AuCu3-type YSn3 / PET-OMAD-S (machine-learned potential) / Hill shear modulus: 9.10 GPa / Young's modulus (Voigt–Reuss–Hill average): 25.98 GPa / elastic stiffness constant C11: 61.08 GPa / elastic stiffness constant C12: 59.87 GPa / elastic stiffness constant C44: 27.47 GPa / Poisson's ratio (Voigt–Reuss–Hill average): 0.428
hexagonal VSSe (space group #187) / PBE+D3(BJ) / DOS within ~0.2 eV of EF: 0.622 states/eV per atom / spin polarisation near the Fermi level: -30.92 % / largest local magnetic moment (spin contribution): 0.717 Bohr magnetons